[r2SCAN] trigonal Ga3Ni2 [P-3m1]: F_vib(50 K) = 33 meV per atom, F_vib(100 K) = 30 meV per atom, F_vib(200 K) = 13 meV per atom, F_vib(298 K) = -15 meV per atom, F_vib(600 K) = -142 meV per atom, F_vib(1000 K) = -371 meV per atom
[DD-r2SCANH] rhombohedral Ti2SnSrO6 [R3], at the lattice parameters of SrSnHf2O6: calculated E_gap = 3.10 eV
[HSE06] tetragonal CoAgTlBr4 [I-4]: calculated E_g^dir = 3.27 eV, calculated fundamental gap including spin–orbit effects = 3.08 eV
[r2SCAN+U and HSE06] cubic MoP2O7 [Pa-3] (remark: has imaginary modes): clamped-ion dielectric permittivity ε(∞) = 3.13, refractive index (RI) = 1.77, birefringence = 0.000, below-bandgap Fresnel reflectance = 0.077, electronic contribution to the polarizability = 14.1 Å³ per formula unit, max. polar LO freq. = 1292 cm-1
[r2SCAN with HSE06 band edges] tetragonal GaAgS2, Ga_i (remark: further charges may be stable): zero-phonon line (ZPL) for electron capture at q = +2 = 1.71 eV, average phonon energy for electron capture in charge state +2 = 32 meV
[r2SCAN] hexagonal CuCaAs [P63/mmc], calculated at 300 K: upper cut-off frequency enclosing 50% of the integrated spectral thermal conductivity κ(ω) for 100 nm grains = 90 cm-1, upper cut-off frequency enclosing 90% of the integrated spectral thermal conductivity κ(ω) for 100 nm grains = 157 cm-1
[PBEsol] Ti3MoGa2 [Cmmm]: incompressibility = 151 GPa
[r2SCAN+rVV10] monoclinic In3Tl2KBr6 [C2/m]: formation energy relative to the convex hull = 44 meV per atom, E_coh per atom = 2.85 eV/atom, mass density = 5.24 g/cc, formation energy with SOC = -0.942 eV/atom
[PBEsol+DMFT at 600 K with a fixed double counting] cubic CrB4 [Im-3m]: magnetic-ion character at the poorer band edge in DMFT, set to 0 if gapless or if a wide band determines the gap = 0.00 %
[r2SCAN+rVV10 with HSE06 band edges] Fm-3m SrCl2(111) on Fd-3m Si(111): VBO (SrCl2 − Si) = -3.64 eV, CBO (SrCl2 − Si) = 1.89 eV
[BEEF-vdW] trigonal Hf2CN4 [P-3m1]: hole eff. mass (directional harmonic avg.) = 1.247 m0
[PET-OMAD-S (machine-learned potential)] rhombohedral GaCu2Pd4Y [R-3m]: C11 = 202.4 GPa, C12 = 123.5 GPa, C13 = 100.2 GPa, C33 = 166.1 GPa, C44 = 16.60 GPa
[r2SCAN] cubic Cr4GeSe8 [F-43m] (remark: the magnetic order is undecided): magnetic moment = 0.90 μB per atom
[r2SCAN] orthorhombic Zn6Mg3Sr2 [Cmmm]: DOS at E_F = 0.48 per eV per atom
[r2SCAN] tetragonal Lu2Ba2O5 [P4/mmm] (remark: has imaginary modes): clamped-ion dielectric permittivity ε(∞) = 4.02, refractive index (RI) = 2.00, birefringence = 0.034, below-bandgap Fresnel reflectance = 0.112, electronic contribution to the polarizability = 18.5 Å³ per formula unit, max. polar LO freq. = 767 cm-1
[r2SCAN] ScMg2Pt [Cmcm]: electronic density of states N(E_F) with SO coupling = 0.49 per eV per atom, cohesive energy per atom with spin-orbit coupling (SOC) = 3.83 eV/atom